Calculated properties

At the GFN1-xTB (tight binding) level, rhombohedral In2Ga3Al2P7 in R3m shows a conventional cell volume (hexagonal axes) of 965.5 Å³ and a number of atoms in the cell of 42.
At the PET-OMat-S (machine-learned potential) level, cubic Ti4Co7Ge6 in Im-3m shows a conventional cell volume of 449.2 Å³, a number of formula units Z of 2 and a volume per atom of 13.21 Å³.